DFT results

revPBE gives Ni (nickel) (Fm-3m, #225) a unit-cell volume (4 atoms) of 44.44 Å³. MACE-MPA-0 (machine-learned potential) predicts that PbAl₂ZrO₆ (P-3m1, #164) has a unit-cell volume of 124.7 Å³, a number of formula units Z of 1 and a volume per atom of 12.47 Å³. r²SCAN predicts that AgTiO2F (I4/mcm) has a unit-cell volume of 229.8 Å³ and a number of atoms in the cell of 20. r²SCAN+rVV10 predicts that Sn₂Se₃S (P-1, #2) has a unit-cell volume of 311.8 Å³ and a number of formula units Z of 2. PET-OMat-S (machine-learned potential) predicts that MgNi₂AuN (P4/mmm, #123) has a unit-cell volume (5 atoms) of 61.61 Å³. r²SCAN+U gives Ca4FeO5 (C2/m) a unit-cell volume (Z = 4) of 518.4 Å³ and a volume per atom of 12.96 Å³. r²SCAN gives HfMoSb4 (Cm) a unit-cell volume (12 atoms) of 277.4 Å³ and a volume per atom of 23.12 Å³. r²SCAN+rVV10 predicts that MgCr2ZrTe5 (P3m1) has a unit-cell volume (Z = 8) of 1909 Å³. PET-OMat-S (machine-learned potential) gives In₃AlN₃Sb (Pmm2, #25) a unit-cell volume of 147.9 Å³, a number of formula units Z of 1 and a volume per atom of 18.49 Å³. r²SCAN+D4 predicts that MgZn₄O₅ (R3m, #160) has a unit-cell volume (hexagonal axes, 30 atoms) of 351.0 Å³. PET-OMat-S (machine-learned potential) predicts that zinc-blende BeSe (F-43m) has a unit-cell volume of 139.0 Å³ and a number of atoms in the cell of 8. r²SCAN predicts that SrSiF6 (Cmc21) has a unit-cell volume (32 atoms) of 415.0 Å³ and a volume per atom of 12.97 Å³. r²SCAN predicts that BaAgAlGaSn (C2, #5) has a unit-cell volume (10 atoms) of 251.1 Å³ and a volume per atom of 25.11 Å³. WC predicts that AuCuSbBi (P3m1, #156) has a unit-cell volume (4 atoms) of 88.12 Å³ and a volume per atom of 22.03 Å³. PET-OMAD-S (machine-learned potential) predicts that rock-salt InN (Fm-3m) has a unit-cell volume of 100.6 Å³ and a number of formula units Z of 4. optB88-vdW gives In4NP3 (R3m) a unit-cell volume (hexagonal axes) of 576.5 Å³ and a number of atoms in the cell of 24.